DFT (r2SCAN) gives Ca2SnBiN (P4/mmm) a width of the hyperbolic frequency range of 0.00 eV and an absorptive part ε2 of the interband dielectric function averaged from 800 to 2500 nm of 32.
DFT (r2SCAN) gives KLi2Cu2As2 (R-3m) a width of the hyperbolic frequency range of 1.27 eV and an absorptive part ε2 of the interband dielectric function averaged from 800 to 2500 nm of 6.8.